r2SCAN+rVV10 predicts that the 119Sn Mössbauer spectrum of MgSn2Br6 in C2/m has an isomer shift at Sn nuclei (CaSnO3 or SnO2 standard) of 3.96 mm/s, an electric quadrupole splitting at the tin nucleus of 0.48 mm/s, an electric field gradient V_zz at Sn of -5.21 ×10²¹ V/m² and a Sn-site field-gradient asymmetry parameter of 0.81. r2SCAN predicts that the 119Sn Mössbauer spectrum of NiPdSn in P21/m has an isomer shift at Sn nuclei (CaSnO3 or SnO2 standard) of 1.64 mm/s, an electric quadrupole splitting at the tin nucleus of 0.56 mm/s, an electric field gradient V_zz at Sn of -6.54 ×10²¹ V/m² and a Sn-site field-gradient asymmetry parameter of 0.40. r2SCAN+rVV10 predicts that tin-119 Mössbauer spectra of Br8 Fe2 Rb1 Sn1 in P1, No. 1 has an isomer shift at Sn nuclei (CaSnO3 or SnO2 standard) of 3.93 mm/s, an electric quadrupole splitting at the tin nucleus of 0.70 mm/s, an electric field gradient V_zz at Sn of -8.02 ×10²¹ V/m² and a Sn-site field-gradient asymmetry parameter of 0.58. r2SCAN predicts that tin-119 Mössbauer spectra of Mn7 O48 P12 Sn1 in P1, No. 1 has an isomer shift at Sn nuclei (CaSnO3 or SnO2 standard) of -0.26 mm/s, an electric quadrupole splitting at the tin nucleus of -0.31 mm/s, an electric field gradient V_zz at Sn of 3.53 ×10²¹ V/m² and a Sn-site field-gradient asymmetry parameter of 0.55. r2SCAN gives tin-119 Mössbauer spectra of Ag2 Au8 Sn1 in C2/m, No. 12 an isomer shift at Sn nuclei (CaSnO3 or SnO2 standard) of 2.23 mm/s, an electric quadrupole splitting at the tin nucleus of 0.19 mm/s, an electric field gradient V_zz at Sn of -2.17 ×10²¹ V/m² and a Sn-site field-gradient asymmetry parameter of 0.45. r2SCAN predicts that tin-119 Mössbauer spectra of Ba2 Ga3 Pd4 Sn1 in P-4m2, No. 115 has an isomer shift at Sn nuclei (CaSnO3 or SnO2 standard) of 1.98 mm/s, an electric quadrupole splitting at the tin nucleus of 0.95 mm/s, an electric field gradient V_zz at Sn of -11.5 ×10²¹ V/m² and a Sn-site field-gradient asymmetry parameter of 0.00. r2SCAN predicts that tin-119 Mössbauer spectra of Ga3 In3 Sn1 in P63/m, No. 176 has an isomer shift at Sn nuclei (CaSnO3 or SnO2 standard) of 2.81 mm/s. r2SCAN predicts that tin-119 Mössbauer spectra of B5 Ni12 Sn1 in Immm, No. 71 has an isomer shift at Sn nuclei (CaSnO3 or SnO2 standard) of 1.33 mm/s, an electric quadrupole splitting at the tin nucleus of 0.66 mm/s, an electric field gradient V_zz at Sn of -7.00 ×10²¹ V/m² and a Sn-site field-gradient asymmetry parameter of 0.96. r2SCAN gives the 119Sn Mössbauer spectrum of Mg3Ru2RhSn3 in P-62m an isomer shift at Sn nuclei (CaSnO3 or SnO2 standard) of 1.64 mm/s, an electric quadrupole splitting at the tin nucleus of -0.93 mm/s, an electric field gradient V_zz at Sn of 11.2 ×10²¹ V/m² and a Sn-site field-gradient asymmetry parameter of 0.15. r2SCAN predicts that tin-119 Mössbauer spectra of F6 Mg1 Sn1 Zn1 in P312, No. 149 has an isomer shift at Sn nuclei (CaSnO3 or SnO2 standard) of 4.63 mm/s, an electric quadrupole splitting at the tin nucleus of 0.15 mm/s, an electric field gradient V_zz at Sn of -1.83 ×10²¹ V/m² and a Sn-site field-gradient asymmetry parameter of 0.00. r2SCAN predicts that tin-119 Mössbauer spectra of Ir1 Ni1 Sn1 Zr1 in F-43m, No. 216 has an isomer shift at Sn nuclei (CaSnO3 or SnO2 standard) of 1.22 mm/s and an electric quadrupole splitting at the tin nucleus of 0.00 mm/s. r2SCAN+rVV10 predicts that tin-119 Mössbauer spectra of Cs1 F4 K1 Sn1 in I4mm, No. 107 has an isomer shift at Sn nuclei (CaSnO3 or SnO2 standard) of 3.13 mm/s, an electric quadrupole splitting at the tin nucleus of 1.93 mm/s, an electric field gradient V_zz at Sn of -23.2 ×10²¹ V/m² and a Sn-site field-gradient asymmetry parameter of 0.00.